Simulation summary

Compound; Space group; Functional; Calculated smallest direct band-gap energy E_g,dir [eV]; Calculated band gap with SOC [eV]
AgIn₂SbTe₂; #119; HSE06; 0.50; 0.27